First-principles data

* ZrTaSi (P4/nmm, No. 129): TM unit cell volume (Z = 2) 107.5 Å³
* Y2Hf2RuIr3 (I4mm): DFT-r2SCAN unit cell volume 297.1 Å³, number of formula units Z 2
* Ca$_2$P$_2$S$_6$ (P2$_1$/c, No. 14): r2SCAN+rVV10 cell volume V 433.8 Å³, number of atoms in the cell 20
* La3CuZrS7 (P63): DFT-r2SCAN unit cell volume (24 atoms) 578.9 Å³, volume per atom 24.12 Å³
* NbS$_3$-HP: r2SCAN+rVV10 unit cell volume (Z = 6) 452.6 Å³
* Mo$_3$Co$_3$Al$_2$ (R32, No. 155): DFT-r2SCAN unit cell volume (hexagonal axes) 317.6 Å³, number of atoms in the cell 24
* CoPd5Ge3 (Amm2): DFT-r2SCAN unit cell volume 266.9 Å³, number of atoms in the cell 18
* Zn$_2$SeS (I$\bar{4}$2d, No. 122): HSEsol cell volume 332.0 Å³, number of atoms in the cell 16, volume per atom 20.75 Å³
* InGaNAs (Pmc2$_1$, No. 26): vdW-DF3-opt1 volume of the conventional unit cell 149.9 Å³, number of atoms in the cell 8, volume per atom 18.74 Å³
* cubic CdO$_2$: DFT (LDA) unit cell volume (Z = 4) 144.7 Å³
* beta-La: PET-OMAD-S (machine-learned potential) unit cell volume (4 atoms) 135.0 Å³, volume per atom 33.76 Å³
* haydeeite (Cu$_3$Mg(OH)$_6$Cl$_2$): B3LYP unit cell volume 205.7 Å³, number of formula units Z 1, volume per atom 11.43 Å³
* β-Nb$_3$Br$_8$: rev-vdW-DF2 conventional cell volume (hexagonal axes, 66 atoms) 1686 Å³, volume per atom 25.55 Å³
* CsOsNO3 (Pnma): r2SCAN+D3(BJ)-ATM cell volume V 485.1 Å³, number of formula units Z 4
* RuCoAl2 (I4/mmm): DFT-PBE unit-cell volume 203.6 Å³, number of atoms in the cell 16, volume per atom 12.73 Å³
* Nb$_3$N$_3$Br$_2$F (Pmmn, No. 59): r2SCAN+rVV10 volume of the unit cell 343.4 Å³, number of atoms in the cell 18
* SiSn (I$\bar{4}$m2, No. 119): DFT-r2SCAN conventional cell volume 86.16 Å³, number of formula units Z 2
* PbSiC (Imm2, No. 44): vdW-DF-cx unit-cell volume 228.6 Å³, number of formula units Z 4
* Ga2STe2 (C2/m): r2SCAN+D3(BJ) unit cell volume 603.5 Å³, number of atoms in the cell 20
* Cu5Au5In2 (C2/m): DFT-r2SCAN unit cell volume 377.5 Å³, number of formula units Z 2, volume per atom 15.73 Å³
* BaCaZr$_2$O$_6$ (Imm2, No. 44): DFT-PBE unit cell volume 285.7 Å³, number of atoms in the cell 20
* NaTlS$_2$ (P$\bar{6}$m2, No. 187): PET-OMAD-S (machine-learned potential) cell volume V (Z = 1) 103.0 Å³
* monoclinic FeNbO$_4$ (P2/c, No. 13): DFT-r2SCAN conventional cell volume (12 atoms) 130.4 Å³
* CoSiO3 (Pbca): DFT-r2SCAN unit-cell volume (80 atoms) 844.0 Å³